First-principles data

Crystal, Space group, System, Method, Result, experiment
tetragonal CaRhCoP2, "I-4m2, #119", sheared by +1.5% between the [110] and [001] axes, PBEsol+DMFT, electronic specific heat coefficient Cel/T 11.365 mJ/(mol K²), -
trigonal WAlGe, "P3212, #153", -, r2SCAN, E_above_hull 20 meV atom⁻¹; cohesive energy Ec 5.22 eV atom⁻¹; electronic DOS g(EF) 0.58 per eV per atom; Sommerfeld constant without mass enhancement 4.14 mJ/(mol K²); D_calc 10.53 g cm⁻³; SOC-corrected formation energy -0.060 eV atom⁻¹, -
rhombohedral LiY3Tl4, "R-3m, #166", -, r2SCAN, E_above_hull 8 meV atom⁻¹; cohesive energy Ec 3.22 eV atom⁻¹; electronic DOS g(EF) 0.40 per eV per atom; Sommerfeld constant without mass enhancement 7.52 mJ/(mol K²); D_calc 8.76 g cm⁻³; SOC-corrected formation energy -0.488 eV atom⁻¹, -
monoclinic Ti7Zn3, "C2/m, #12", -, r2SCAN, E_above_hull 38 meV atom⁻¹; cohesive energy Ec 3.84 eV atom⁻¹; electronic DOS g(EF) 0.70 per eV per atom; Sommerfeld constant without mass enhancement 16.5 mJ/(mol K²); D_calc 5.48 g cm⁻³, -
orthorhombic YSc3Hf, "Pmma, #51", -, r2SCAN, E_above_hull 108 meV atom⁻¹; cohesive energy Ec 4.41 eV atom⁻¹; electronic DOS g(EF) 1.23 per eV per atom; Sommerfeld constant without mass enhancement 14.55 mJ/(mol K²); D_calc 5.29 g cm⁻³; SOC-corrected formation energy 0.105 eV atom⁻¹, -
monoclinic Cu(HSeO3)2·2H2O, "P21/c, #14", -, r2SCAN+rVV10, "CV,m at 50 K 48 J/(mol K); CV,m at 100 K 112 J/(mol K); CV,m at 200 K 196 J/(mol K); CV,m at 298 K 246 J/(mol K); CV,m at 600 K 323 J/(mol K); CV,m at 1000 K 360 J/(mol K)", -
Mg2NiPt, I4/mmm, -, r2SCAN, E_above_hull 43 meV atom⁻¹; cohesive energy Ec 3.97 eV atom⁻¹; electronic DOS g(EF) 0.24 per eV per atom; Sommerfeld constant without mass enhancement 2.28 mJ/(mol K²); D_calc 8.59 g cm⁻³; SOC-corrected formation energy -0.513 eV atom⁻¹, -
Ti6Y2N, P-3m1, -, PBEsol+DMFT, electronic specific heat coefficient Cel/T 24.714 mJ/(mol K²), -
cubic Ba2SrSeO6, "Fm-3m, #225", -, r2SCAN, lowest zone-center optical phonon frequency (negative if imaginary) 57.79 cm⁻¹; linear CTE α_avg (300 K) 10.52 ppm/°C; mean Gruneisen parameter ⟨γ⟩ (300 K) 1.657; isobaric heat capacity at room temperature 202.0 J/(mol K); absolute entropy at 298.15 K 242.0 J/(mol K), -
orthorhombic Y3MgAl, "Cmcm, #63", -, r2SCAN, E_above_hull 13 meV atom⁻¹; cohesive energy Ec 3.77 eV atom⁻¹; electronic DOS g(EF) 0.58 per eV per atom; Sommerfeld constant without mass enhancement 6.90 mJ/(mol K²); D_calc 3.92 g cm⁻³, -
tetragonal Pd6AgAl, "P4/mmm, #123", -, r2SCAN, E_above_hull 43 meV atom⁻¹; cohesive energy Ec 4.21 eV atom⁻¹; electronic DOS g(EF) 0.93 per eV per atom; Sommerfeld constant without mass enhancement 17.60 mJ/(mol K²); D_calc 10.72 g cm⁻³, -
rhombohedral InGeTe3, "R-3, #148", -, r2SCAN+rVV10, phonon contribution to the entropy (T = 50 K) 42.5 J/(mol K); phonon contribution to the entropy (T = 100 K) 99.0 J/(mol K); phonon contribution to the entropy (T = 200 K) 174.0 J/(mol K); phonon contribution to the entropy (T = 298 K) 221.0 J/(mol K); phonon contribution to the entropy (T = 600 K) 307.0 J/(mol K); phonon contribution to the entropy (T = 1000 K) 370.0 J/(mol K), -
monoclinic Mg8Rh2Ir, "C2/m, #12", -, r2SCAN, E_above_hull 30 meV atom⁻¹; cohesive energy Ec 3.22 eV atom⁻¹; electronic DOS g(EF) 0.31 per eV per atom; Sommerfeld constant without mass enhancement 8.0 mJ/(mol K²); D_calc 5.22 g cm⁻³; SOC-corrected formation energy -0.333 eV atom⁻¹, -
tetragonal La2Ni3IrP4, "P-4m2, #115", -, r2SCAN, E_above_hull 64 meV atom⁻¹; cohesive energy Ec 5.30 eV atom⁻¹; electronic DOS g(EF) 0.29 per eV per atom; Sommerfeld constant without mass enhancement 6.9 mJ/(mol K²); D_calc 8.06 g cm⁻³; SOC-corrected formation energy -1.045 eV atom⁻¹, -
orthorhombic Al2SiO5, "Pnnm, #58", -, r2SCAN, "CV,m at 50 K 6.4 J/(mol K); CV,m at 100 K 30.4 J/(mol K); CV,m at 200 K 84.0 J/(mol K); CV,m at 298 K 121.6 J/(mol K); CV,m at 600 K 172.0 J/(mol K); CV,m at 1000 K 188.0 J/(mol K)", "heat capacity 122.7 J/(mol K) (andalusite, single crystal, 298 K)"
orthorhombic Ba2YAlS5, "Cmc21, #36", -, r2SCAN+rVV10, phonon contribution to the entropy (T = 50 K) 31.5 J/(mol K); phonon contribution to the entropy (T = 100 K) 94.5 J/(mol K); phonon contribution to the entropy (T = 200 K) 205.2 J/(mol K); phonon contribution to the entropy (T = 298 K) 283.5 J/(mol K); phonon contribution to the entropy (T = 600 K) 432.9 J/(mol K); phonon contribution to the entropy (T = 1000 K) 546.3 J/(mol K), -